Calculated properties

compound  symmetry  functional  magnetic moment [μB/atom]
Sn₄ThSb₅  R3̄m, rhombohedral  r2SCAN  0.00